{"formula": "trigonal MgPb2Se3", "sg": "#164", "case": "substitutional Te on the Se site (next to 6 Pb), 1 out of 12", "xc": "HSE06 hybrid DFT", "calculated largest gap near E_F [eV]": 0.813, "calculated energy of the lowest unoccupied state relative to the highest occupied state [eV]": 0.813}
{"formula": "orthorhombic Zn2Hg2SSeTe2", "sg": "#25", "xc": "PET-OMat-S (machine-learned potential)", "energy of mixing ΔE_mix (reference states: Zn4SSeTe2 and Hg4SSeTe2, both in space group P-4m2) [meV atom⁻¹]": 14.72}
{"formula": "monoclinic Sr4Pd2Au", "sg": "#8", "xc": "r2SCAN meta-GGA", "elastic constant C44 [GPa]": 19.3, "elastic constant C55 [GPa]": 12.9, "elastic constant C66 [GPa]": 22.2, "elastic constant C15 [GPa]": 0.3, "elastic constant C25 [GPa]": -0.8, "elastic constant C35 [GPa]": -4.4}
{"formula": "tetragonal Ba2Sr2As2O", "sg": "#139", "xc": "r²SCAN+rVV10", "modulus of rigidity [GPa]": 31.3, "modulus of elasticity in tension [GPa]": 77.5, "Poisson's coefficient ν": 0.24, "crystallographic density D_x [g/cc]": 4.99, "modulus of hydrostatic compression [GPa]": 48.9, "Ranganathan–Ostoja-Starzewski anisotropy index": 0.30}
{"formula": "orthorhombic CuPtPS2", "sg": "#36", "xc": "r2SCAN meta-GGA", "bulk modulus B [GPa]": 129}
{"formula": "K2CuNbSe4", "sg": "Fddd", "case": "at 300 K", "xc": "r²SCAN+rVV10", "lattice thermal conductivity along the a axis within a single 100 nm grain [W/(m·K)]": 1.1, "intragrain lattice thermal conductivity along b for a grain size of 100 nm [W/(m·K)]": 0.43, "lattice thermal conductivity along the c axis within a single 100 nm grain [W/(m·K)]": 0.30}
{"formula": "orthorhombic Zr3Pd4Ge4", "sg": "#71", "xc": "r2SCAN meta-GGA", "resistivity–mean free path product along the worst axis [×10⁻¹⁶ Ω m²]": 108}
{"formula": "SrY2O4", "sg": "Fd-3m", "case": "Y on Sr's site, in the growth that favours it most", "xc": "r²SCAN with HSE06 band edges", "remark": "further charges may be stable", "defect formation energy at mid-gap [eV]": -1.23}